Computed values

| formula | space group | case | method | remark | result |
|---|---|---|---|---|---|
| cubic NbO | #221 | at 600 K | r²SCAN | - | median heat-carrier MFP 20 nm; κ-weighted median phonon speed 3.2 km/s; median heat-carrier lifetime 6.9 ps |
| rhombohedral AgLi3Cl4 | #160 | +1% biaxial strain in the (0001) plane | GW (G0W0@HSE06) | - | computed E_gap 5.54 eV |
| Y3ScP4 | P2/c | - | r²SCAN | metallic, and in good metals electrons carry most of the heat | K/G 1.43; longitudinal acoustic velocity 6.57 km/s; S-wave velocity V_S 3.95 km/s; average speed of sound 4.37 km/s; Debye temp. 465 K; minimal lattice thermal conductivity (k_min) 1.0 W m-1 K-1 |
| tetragonal Sn4InAg3Ba2 | #115 | - | r²SCAN | - | imaginary dielectric function ε_2 (interband only) at 0.5 eV 46; imaginary dielectric function ε_2 (interband only) at 0.75 eV 22; imaginary dielectric function ε_2 (interband only) at 1 eV 15; imaginary dielectric function ε_2 (interband only) at 1.25 eV 11; imaginary dielectric function ε_2 (interband only) at 1.5 eV 14; imaginary dielectric function ε_2 (interband only) at 2 eV 17 |
| amorphous Ge24Te48S28 | - | - | r2SCAN with HSE06's shift | a learned potential made the glass; this method failed a lab check: Tauc gap, between like materials | computed Tauc band gap 1.010 eV |
| tetragonal PtRhNi2 | #123 | - | r²SCAN | - | DOS at E_F with SOC 1.12 per eV per atom; binding energy per atom relative to free atoms (SOC included) 4.92 eV per atom |
| InN1−xAsx (x = 0.021) | #186 | chemically disordered alloy | HSE06 | - | computed E_gap 0.55 eV |
| triclinic Sr6YMnB6O18 | #2 | - | r2SCAN+U | - | Y 4d orbital occupancy per atom 1.1; centre of gravity of the occupied Y 4d states with respect to the top of the valence band -3.97 eV; Mn 3d orbital occupancy per atom 4.9; centre of gravity of the occupied Mn 3d states with respect to the top of the valence band -3.82 eV; B 2p orbital occupancy per atom 1.0; centre of gravity of the occupied B 2p states with respect to the top of the valence band -4.92 eV |
| tetragonal Rh3Nb2V | #123 | - | SevenNet-l3i5 (machine-learned potential) | - | c44 75.24 GPa; Voigt-Reuss-Hill Poisson ratio ν_VRH 0.390; polycrystalline P-wave velocity 5.518 km/s; polycrystalline transverse sound velocity 2.339 km/s; Debye temperature (elastic) 317.5 K |
| W2CrAl | Immm | - | r²SCAN | - | density of states at the Fermi level 0.26 per eV per atom |
| melt-quenched amorphous As0.28Se0.72 | - | - | r2SCAN with HSE06's shift | a learned potential made the glass | refractive index (1550 nm) 2.763 |
| monoclinic ordered YAgSe1.5S0.5 | #8 | - | r²SCAN | - | highest longitudinal piezoelectric constant e 0.17 C/m²; max. longitudinal piezo coefficient d 2.1 pC/N; highest shear-mode piezoelectric charge coefficient 9.3 pC/N; hydrostatic charge coefficient d_h (absolute value) 0.5 pC/N; maximum longitudinal g coefficient 13.8 mV m/N; max. thickness-mode k² 0.2 % |
| orthorhombic CuCsPoTe2Se | #19 | - | r2SCAN+rVV10 | - | computed E_gap 0.61 eV |
| K2MgZrMo4O16 | C2/m | - | r²SCAN | - | electron effective mass along b 0.65 m_0; m_n* at 17° to the bc-plane normal 18 m_0; electron effective mass at 17° from the c axis 44 m_0 |
| tetragonal BiInZr | #139 | - | r2SCAN+rVV10 | - | Zr 4d orbital occupancy per atom 3.2; Zr 4d-band center vs. E_F (occupied states) -1.90 eV; In 5s orbital occupancy per atom 1.3; In 5s-band center vs. E_F (occupied states) -5.94 eV; In 5p orbital occupancy per atom 1.9; Bi 6s orbital occupancy per atom 1.6 |
| CdSnAsP | #122 | chemically disordered alloy | r2SCAN+rVV10 | - | volume per atom 26.5 Å^3/atom |
| AgS2 | Fmmm | sheet, 2 layers | rVV10 | - | cleavage energy 0.43 J/m^2 |
| cubic Al5S8(0 0 1) surface | #216 | 4.9 Å film | HSE06 | - | mean density of states in a window of roughly ±0.2 eV centred on E_F 0.341 states/eV per atom |
| tetragonal TiIn2FCl4 | #123 | - | PBEsol | - | computed E_gap 0.00 eV |
| tetragonal PbAg2SrS4 | #121 | - | r²SCAN | without LO-TO splitting | highest phonon wavenumber at q = 0 (without LO–TO splitting) 303 cm^-1 |
| C15H17IO3 | P-1 | - | r2SCAN+rVV10 | - | formation enthalpy -0.14 eV per atom |
| triclinic ordered Cd0.75Zn0.25S0.75Te0.25 | #1 | Sb_{Cd} (site 2 of 6), 1 in 12 | r²SCAN | - | computed largest energy gap near the Fermi level 0.917 eV; computed highest occupied to lowest unoccupied eigenvalue gap 0.207 eV |
| cubic Ni3CoSi8 | #221 | Ga at infinite dilution | r²SCAN | - | E_sol(Ga) -0.28 eV; enthalpy of dissolution per Ga atom at saturation -0.11 eV; change in crystal volume on incorporating a single gallium impurity 2.3 Å³; enthalpy of solution at saturation relative to that from the pure element 0.17 eV |
| amorphous Ga46In35Sn19 oxide | - | - | r2SCAN+rVV10 | a learned potential made the glass; this method failed its lab check; its conductivities tend to be low | κ_AF at 100 K 0.434 W m-1 K-1; κ_AF at 150 K 0.574 W m-1 K-1; κ_AF at 200 K 0.671 W m-1 K-1; κ_AF at 250 K 0.738 W m-1 K-1; κ_AF at 400 K 0.843 W m-1 K-1; κ_AF at 500 K 0.875 W m-1 K-1 |
| trigonal UTl2O6(10-11) surface | #150 | - | r²SCAN | - | γ_surf 0.65 J/m^2 |
| tetragonal W3Ti2V | #123 | - | PBEsol | - | wavenumber of the lowest-lying optical phonon at the Brillouin zone centre (negative if imaginary) 51.57 cm^-1 |
| trigonal Rb2PtO6H6 | #147 | - | r2SCAN+rVV10 | - | electron mass m* in the basal (ab) plane 3.1 m_0; electron m* (∥ c) 8.7 m_0 |
| monoclinic Sm2C3N6 | #12 | - | r²SCAN | - | electronic contribution to the dielectric constant 4.25; ionic part of the relative permittivity 6.40; optical index n 2.06; refractive index anisotropy (Δn) 0.687; sub-bandgap reflectance 0.120; electronic part of the polarisability (α_el) 18.5 Å³ per formula unit |
| K3Bi2NpTe6 | C2/m | - | r2SCAN+rVV10 | - | electric field gradient (EFG) V_zz at bismuth nuclei -4.55 ×10²¹ V/m²; quadrupole asymmetry parameter for bismuth 0.02; unsigned quadrupole coupling constant (QCC) of Bi 46.4 MHz; highest ν_NQR(Bi) 7.74 MHz |
| Ca2NbO4 | I4/mmm | - | PBEsol | - | wavenumber of the lowest-lying optical phonon at the Brillouin zone centre (negative if imaginary) -64.32 cm^-1 |
| CaZr(SO4)3 | R3c | Al on Zr's site | r2SCAN with HSE06 band edges | - | acceptor level (1-/0) above E_v 2.07 eV; acceptor level (1-/0) below E_c 3.83 eV |
| trigonal AuCo8Hf3 | #156 | - | r²SCAN | - | DOS at E_F with SOC 0.98 per eV per atom |